Calculated properties

Task: estimate the HSEsol result for BaAg2SnTe4 [I222].
Answer: cell volume (16 atoms) 530.6 Å³

Q: What does DFT-r2SCAN give for Ti2CrGa2 [P4/mbm]?
A: The cell volume is 159.3 Å³ and the number of formula units Z is 2.

Task: estimate the DFT-r2SCAN result for Ta5NbN6 [P-62m].
Answer: cell volume (Z = 1) 136.9 Å³

Task: estimate the DFT-r2SCAN result for Bi8Te3 [R-3m].
Answer: cell volume (hexagonal axes) 1193 Å³ and number of atoms in the cell 33